DFT results

Q: What does r²SCAN give for Al8Fe4Dy (I4/mmm)?
A: The bulk resistivity times mean free path along the axis where the product is largest is 26.0 ×10⁻¹⁶ Ω m² and the transport spin polarization is 18 %.

Task: estimate the r²SCAN result for tetragonal Ge$_{4}$PdPt$_{3}$Sr$_{2}$ (#115).
Answer: bulk resistivity times mean free path along the axis where the product is largest 48.2 ×10⁻¹⁶ Ω m²

Task: estimate the r²SCAN result for trigonal Au$_{3}$Ba$_{2}$Sr (#164).
Answer: bulk resistivity times mean free path along the axis where the product is largest 18.3 ×10⁻¹⁶ Ω m²

Task: estimate the r²SCAN result for EuZn11 (I41/amd).
Answer: bulk resistivity times mean free path along the axis where the product is largest 30.1 ×10⁻¹⁶ Ω m²

Task: estimate the r²SCAN result for orthorhombic CeScSi$_{3}$ (#63).
Answer: bulk resistivity times mean free path along the axis where the product is largest 48.7 ×10⁻¹⁶ Ω m²

Q: What does r2SCAN+rVV10 give for rhombohedral BiLa$_{2}$Sb (#166)?
A: The bulk resistivity times mean free path along the axis where the product is largest is 205 ×10⁻¹⁶ Ω m².

Task: estimate the r2SCAN+rVV10 result for monoclinic AuSe$_{2}$Te$_{3}$Y$_{6}$ (#12).
Answer: bulk resistivity times mean free path along the axis where the product is largest 42.3 ×10⁻¹⁶ Ω m²

Q: What does r²SCAN give for monoclinic O$_{8}$RbRu$_{2}$Sr (#12)?
A: The bulk resistivity times mean free path along the axis where the product is largest is 175 ×10⁻¹⁶ Ω m² and the transport spin polarization is 100 %.

Task: estimate the r²SCAN result for tetragonal Au$_{3}$CoTi$_{8}$ (#123).
Answer: bulk resistivity times mean free path along the axis where the product is largest 67.2 ×10⁻¹⁶ Ω m²

Task: estimate the r²SCAN result for rhombohedral Al$_{2}$BaPt (#166).
Answer: bulk resistivity times mean free path along the axis where the product is largest 35.4 ×10⁻¹⁶ Ω m² and transport spin polarization 6 %

Q: What does r²SCAN give for orthorhombic Co$_{3}$Mn (#59)?
A: The bulk resistivity times mean free path along the axis where the product is largest is 11.4 ×10⁻¹⁶ Ω m² and the transport spin polarization is 61 %.

Q: What does r2SCAN+rVV10 give for rhombohedral BaPtSiSr (#160)?
A: The bulk resistivity times mean free path along the axis where the product is largest is 79.9 ×10⁻¹⁶ Ω m².

Q: What does r²SCAN give for DyRhBi (P-62m)?
A: The bulk resistivity times mean free path along the axis where the product is largest is 39.8 ×10⁻¹⁶ Ω m².

Q: What does r²SCAN give for Ru2PrGe2 (I4/mmm)?
A: The bulk resistivity times mean free path along the axis where the product is largest is 21.1 ×10⁻¹⁶ Ω m².

Q: What does r²SCAN give for LaPtH5 (C2/c)?
A: The bulk resistivity times mean free path along the axis where the product is largest is 91.6 ×10⁻¹⁶ Ω m².

Task: estimate the r²SCAN result for Ta4CuGe (P4/mcc).
Answer: bulk resistivity times mean free path along the axis where the product is largest 20.8 ×10⁻¹⁶ Ω m²

Task: estimate the r²SCAN result for BaCa3Zn3 (R-3m).
Answer: bulk resistivity times mean free path along the axis where the product is largest 34.8 ×10⁻¹⁶ Ω m² and transport spin polarization 14 %

Q: What does r²SCAN give for hexagonal GeTa$_{2}$V$_{3}$ (#194)?
A: The bulk resistivity times mean free path along the axis where the product is largest is 14.8 ×10⁻¹⁶ Ω m².